Simulation summary

NbNiAuAl (P4mm, No. 99)
functional: r2SCAN
distance to the convex hull: 80 meV/atom
atomization energy per atom: 4.87 eV/atom
electronic density of states at the Fermi level N(EF): 0.76 per eV per atom
unenhanced Sommerfeld coefficient γ: 7.16 mJ/(mol K²)
ρ: 10.57 g/cc
ΔEf with SOC: -0.364 eV/atom

ZrVN2 (Pmma, No. 51)
functional: PBEsol+DMFT
γel: 14.748 mJ/(mol K²)

co-substituted Cu6Sn5 (Pd on 1/12 Cu sites, Zn on 4/10 Sn sites)
functional: r2SCAN
excess volume relative to the pure elements: -0.915 %
ΔfH: -0.0550 eV/atom
reaction energy for formation from competing phases: 0.060 eV/atom

Sc13Ga2 (P-1, No. 2)
functional: r2SCAN
distance to the convex hull: 104 meV/atom
atomization energy per atom: 3.98 eV/atom
electronic density of states at the Fermi level N(EF): 0.98 per eV per atom
unenhanced Sommerfeld coefficient γ: 34.8 mJ/(mol K²)
ρ: 3.43 g/cc

Y2SbBr2 (P-3m1, No. 164)
functional: r2SCAN+rVV10
distance to the convex hull: 8 meV/atom
atomization energy per atom: 4.61 eV/atom
electronic density of states at the Fermi level N(EF): 0.30 per eV per atom
unenhanced Sommerfeld coefficient γ: 3.50 mJ/(mol K²)
ρ: 5.01 g/cc
ΔEf with SOC: -1.717 eV/atom

TaFeNiIr (Pmmm, No. 47)
functional: r2SCAN
distance to the convex hull: 40 meV/atom
atomization energy per atom: 6.47 eV/atom
electronic density of states at the Fermi level N(EF): 0.37 per eV per atom
unenhanced Sommerfeld coefficient γ: 3.52 mJ/(mol K²)
ρ: 15.19 g/cc
ΔEf with SOC: -0.378 eV/atom

ZrAu6In (C2/m, No. 12)
functional: r2SCAN
distance to the convex hull: 31 meV/atom
atomization energy per atom: 3.91 eV/atom
electronic density of states at the Fermi level N(EF): 0.23 per eV per atom
unenhanced Sommerfeld coefficient γ: 4.32 mJ/(mol K²)
ρ: 15.72 g/cc
ΔEf with SOC: -0.342 eV/atom

Mo4W (P-1, No. 2)
functional: PBEsol+DMFT
γel: 6.970 mJ/(mol K²)

Sn2TaS2 (P63/mmc, No. 194)
functional: r2SCAN+rVV10
distance to the convex hull: 114 meV/atom
atomization energy per atom: 4.95 eV/atom
electronic density of states at the Fermi level N(EF): 0.36 per eV per atom
unenhanced Sommerfeld coefficient γ: 4.25 mJ/(mol K²)
ρ: 7.11 g/cc
ΔEf with SOC: -0.661 eV/atom

RbLaO2 (R-3m, No. 166)
functional: PBEsol
entropy at 298.15 K: 126.04 J/(mol K)

Pu3PO3 (R-3)
functional: r2SCAN
distance to the convex hull: 69 meV/atom
atomization energy per atom: 5.90 eV/atom
electronic density of states at the Fermi level N(EF): 0.56 per eV per atom
unenhanced Sommerfeld coefficient γ: 9.31 mJ/(mol K²)
ρ: 10.08 g/cc
ΔEf with SOC: -2.791 eV/atom

La2Pt2O7 (Fd-3m, No. 227)
functional: r2SCAN
vibrational entropy at 50 K: 18 J/(mol K)
vibrational entropy at 100 K: 60 J/(mol K)
vibrational entropy at 200 K: 151 J/(mol K)
vibrational entropy at 298 K: 228 J/(mol K)
vibrational entropy at 600 K: 395 J/(mol K)
vibrational entropy at 1000 K: 529 J/(mol K)